macedonite (PbTiO$_3$), electrons by HSE06 + SOC => 600 K Seebeck coefficient when doped to 1e+18 carriers per cubic centimeter -667 uV/K, 600 K Seebeck coefficient when doped to 1e+19 carriers per cubic centimeter -468 uV/K, 600 K Seebeck coefficient when doped to 1e+20 carriers per cubic centimeter -271 uV/K, 600 K Seebeck coefficient when doped to 1e+21 carriers per cubic centimeter -86 uV/K
chalcopyrite LiAlTe$_2$, holes by HSE06 + SOC => 600 K Seebeck coefficient when doped to 1e+18 carriers per cubic centimeter 586 uV/K, 600 K Seebeck coefficient when doped to 1e+19 carriers per cubic centimeter 391 uV/K, 600 K Seebeck coefficient when doped to 1e+20 carriers per cubic centimeter 220 uV/K, 600 K Seebeck coefficient when doped to 1e+21 carriers per cubic centimeter 90 uV/K
Cs2PtCl4 in P4/mmm, holes by r²SCAN + SOC (remark: The holes are so heavy that they may hop rather than move in bands, which the calculation assumes) => 600 K Seebeck coefficient when doped to 1e+18 carriers per cubic centimeter 762 uV/K, 600 K Seebeck coefficient when doped to 1e+19 carriers per cubic centimeter 564 uV/K, 600 K Seebeck coefficient when doped to 1e+20 carriers per cubic centimeter 366 uV/K, 600 K Seebeck coefficient when doped to 1e+21 carriers per cubic centimeter 175 uV/K
monoclinic Ba$_3$Si$_4$P$_6$ in P2$_1$/m, holes by HSE06 + SOC => 600 K Seebeck coefficient when doped to 1e+18 carriers per cubic centimeter 533 uV/K, 600 K Seebeck coefficient when doped to 1e+19 carriers per cubic centimeter 339 uV/K, 600 K Seebeck coefficient when doped to 1e+20 carriers per cubic centimeter 174 uV/K, 600 K Seebeck coefficient when doped to 1e+21 carriers per cubic centimeter 70 uV/K
SrCaZnBi2 in Cmc21, electrons by r²SCAN + SOC (remark: The undoped crystal's own electrons and holes change the coefficient by 10 μV/K or more up to 10¹⁹ per cm³ at 300 K, up to 10²⁰ at 600 K and up to 10²⁰ at 900 K, and the second set's often at heavier doping and lower temperature too. Those values hang on the overlap, and on giving electrons and holes the same relaxation time. r2SCAN can close a real gap. HSE06 gives these bands no gap) => 600 K Seebeck coefficient when doped to 1e+18 carriers per cubic centimeter -18 uV/K, 600 K Seebeck coefficient when doped to 1e+19 carriers per cubic centimeter -28 uV/K, 600 K Seebeck coefficient when doped to 1e+20 carriers per cubic centimeter -80 uV/K, 600 K Seebeck coefficient when doped to 1e+21 carriers per cubic centimeter -36 uV/K
LiAuF4 in C2/c, holes by HSE06 + SOC (remark: The holes are so heavy that they may hop rather than move in bands, which the calculation assumes) => 600 K Seebeck coefficient when doped to 1e+18 carriers per cubic centimeter 828 uV/K, 600 K Seebeck coefficient when doped to 1e+19 carriers per cubic centimeter 629 uV/K, 600 K Seebeck coefficient when doped to 1e+20 carriers per cubic centimeter 431 uV/K, 600 K Seebeck coefficient when doped to 1e+21 carriers per cubic centimeter 232 uV/K
tetragonal SrAg$_2$V$_4$O$_{12}$ in P4/nbm, electrons by HSE06 + SOC (remark: The electrons are so heavy that they may hop rather than move in bands, which the calculation assumes) => 600 K Seebeck coefficient when doped to 1e+18 carriers per cubic centimeter -799 uV/K, 600 K Seebeck coefficient when doped to 1e+19 carriers per cubic centimeter -601 uV/K, 600 K Seebeck coefficient when doped to 1e+20 carriers per cubic centimeter -402 uV/K, 600 K Seebeck coefficient when doped to 1e+21 carriers per cubic centimeter -203 uV/K
tetragonal Sr$_2$CuInO$_3$S in P4/nmm, electrons by HSE06 + SOC => 600 K Seebeck coefficient when doped to 1e+18 carriers per cubic centimeter -417 uV/K, 600 K Seebeck coefficient when doped to 1e+19 carriers per cubic centimeter -225 uV/K, 600 K Seebeck coefficient when doped to 1e+20 carriers per cubic centimeter -74 uV/K
orthorhombic Y(NH$_3$)(BH$_4$)$_3$ in Cmc2$_1$, electrons by HSE06 + SOC => 600 K Seebeck coefficient when doped to 1e+18 carriers per cubic centimeter -633 uV/K, 600 K Seebeck coefficient when doped to 1e+19 carriers per cubic centimeter -435 uV/K, 600 K Seebeck coefficient when doped to 1e+20 carriers per cubic centimeter -239 uV/K, 600 K Seebeck coefficient when doped to 1e+21 carriers per cubic centimeter -62 uV/K
tetragonal BaAl$_2$Si$_2$ in I4/mmm, holes by r²SCAN + SOC (remark: The undoped crystal's own electrons and holes change the coefficient by 10 μV/K or more up to 10²¹ per cm³ at 300 K, up to 10²¹ at 600 K and up to 10²¹ at 900 K, and the second set's often at heavier doping and lower temperature too. Those values hang on the overlap, and on giving electrons and holes the same relaxation time. r2SCAN can close a real gap. HSE06 gives these bands no gap) => 600 K Seebeck coefficient when doped to 1e+18 carriers per cubic centimeter 2 uV/K, 600 K Seebeck coefficient when doped to 1e+19 carriers per cubic centimeter 2 uV/K, 600 K Seebeck coefficient when doped to 1e+20 carriers per cubic centimeter 2 uV/K, 600 K Seebeck coefficient when doped to 1e+21 carriers per cubic centimeter 2 uV/K
monoclinic Sr$_2$AlSiP in P2$_1$/m, electrons by r²SCAN + SOC (remark: The undoped crystal's own electrons and holes change the coefficient by 10 μV/K or more up to 10¹⁹ per cm³ at 600 K and up to 10²⁰ at 900 K, and the second set's often at heavier doping and lower temperature too. Those values, of which some even have their sign reversed, hang on the gap, and on giving electrons and holes the same relaxation time. r2SCAN usually makes a gap too narrow. HSE06 gives these bands a gap of 0.73 eV) => 600 K Seebeck coefficient when doped to 1e+18 carriers per cubic centimeter -138 uV/K, 600 K Seebeck coefficient when doped to 1e+19 carriers per cubic centimeter -418 uV/K, 600 K Seebeck coefficient when doped to 1e+20 carriers per cubic centimeter -244 uV/K, 600 K Seebeck coefficient when doped to 1e+21 carriers per cubic centimeter -79 uV/K
orthorhombic Ca$_2$ZnSb$_2$ in Cmc2$_1$, electrons by r²SCAN + SOC (remark: The undoped crystal's own electrons and holes change the coefficient by 10 μV/K or more up to 10¹⁸ per cm³ at 600 K and up to 10¹⁹ at 900 K, and the second set's often at heavier doping and lower temperature too. Those values hang on the gap, and on giving electrons and holes the same relaxation time. r2SCAN usually makes a gap too narrow. HSE06 gives these bands a gap of 0.49 eV) => 600 K Seebeck coefficient when doped to 1e+18 carriers per cubic centimeter -233 uV/K, 600 K Seebeck coefficient when doped to 1e+19 carriers per cubic centimeter -280 uV/K, 600 K Seebeck coefficient when doped to 1e+20 carriers per cubic centimeter -116 uV/K